Calculated properties

compound	symmetry	system	method	result
Ba₃HfO₉Sn₂	P3̄m1	mobile electrons	HSE06 + SOC	absolute Seebeck coefficient S(T = 600 K) at doping level N = 1e+18 cm⁻³ -435 μV/K; absolute Seebeck coefficient S(T = 600 K) at doping level N = 1e+19 cm⁻³ -242 μV/K; absolute Seebeck coefficient S(T = 600 K) at doping level N = 1e+20 cm⁻³ -86 μV/K
Hf4AlC2Se	P-6m2	-	PET-MAD-S 1.6 (machine-learned potential)	E_form -1.05 eV/atom
(110) AuKO₈S₂ surface	C2/c	terminated by K over 2 O, from the bulk band edges	r2SCAN	surface EA 4.97 eV
Cs₃F₆Ti	I4/mmm	-	HSE06	calculated bandgap energy 2.88 eV